1. pyrite-type OsS2 (Pa-3): r2SCAN+rVV10 cell volume V (Z = 4) 178.0 Å³, volume per atom 14.83 Å³
2. chalcopyrite CuInS2 (I-42d): SevenNet-l3i5+D3(BJ) (machine-learned potential) cell volume V 334.3 Å³, number of formula units Z 4
3. Zr2ZnSi (Amm2): PET-OMat-S (machine-learned potential) cell volume V 148.6 Å³, number of atoms in the cell 8
4. RbAuCdS2 (Pcca): hybrid DFT (HSE06) cell volume V 571.7 Å³, number of formula units Z 4, volume per atom 28.59 Å³
5. TaNi₂Zn₃ (P4/mmm, #123): r2SCAN+rVV10 cell volume V (Z = 1) 76.79 Å³, volume per atom 12.80 Å³
6. Li₂CaSiO₄ (I4̄2m, #121): DFT (r2SCAN) cell volume V (16 atoms) 163.4 Å³, volume per atom 10.21 Å³
7. RhPtAl₂ (P4/mmm, #123): DFT (r2SCAN) cell volume V 55.17 Å³, number of formula units Z 1
8. Al₂PAs (R3m, #160): DFT (LDA) cell volume V (hexagonal axes) 255.4 Å³, number of atoms in the cell 12
9. KHgCl₃ (Pm3̄m, #221): PET-MAD-S 1.6 (machine-learned potential) cell volume V (Z = 1) 146.1 Å³, volume per atom 29.22 Å³
10. RbTi₂W₅Bi (P4/nmm, #129): r2SCAN+rVV10 cell volume V 386.8 Å³, number of formula units Z 2, volume per atom 21.49 Å³
11. Zr₂CSb (P6₃/mmc, #194): TM cell volume V (8 atoms) 141.0 Å³, volume per atom 17.63 Å³
12. Ba₂PI (P3̄m1, #164): r2SCAN+rVV10 cell volume V 158.3 Å³, number of formula units Z 1, volume per atom 39.58 Å³